First-principles data

monoclinic Ba2GaGeN in #11 was studied in r2SCAN+rVV10 shifted to the HSE06 gap, where its calculated excess of the optical onset over the energy gap equals 0.45 eV, its lowest photon energy with direct absorption coefficient α_dir ≥ 10 μm⁻¹ equals 1.06 eV, its direct-transition absorption coefficient α(589 nm) equals 31 per μm and its theoretical maximum power conversion efficiency of a 0.5 μm thick solar cell from direct absorption equals 6.6 %.

LaPt2Ag2 in I4/mmm was studied in r2SCAN meta-GGA, where its colour parameter L* equals 75, its a* value equals 0.00, its b* value equals 6 and its C* value in CIELAB color space equals 6.